Simulation summary

Compound, Symmetry, Theory, Result
AuGeSeS2, "C2/m, no. 12", optB88-vdW, volume of the unit cell (20 atoms) 482.4 Å³
Sb2Ba2CuO6, "I4/mmm, no. 139", vdW-DF-C09, unit cell volume 349.2 Å³; number of atoms in the cell 22
Ta14V, P42/mnm, r²SCAN, unit-cell volume 542.4 Å³; number of formula units Z 2
Cu4Te5S, Pmmn, r²SCAN, unit cell volume 467.0 Å³; number of atoms in the cell 20